Calculated properties

[MACE-MPA-0 (machine-learned potential)] CoPt3Ni2Ta3 (Imm2): lowest zone-center optical phonon frequency (negative if imaginary) = -92.57 cm^-1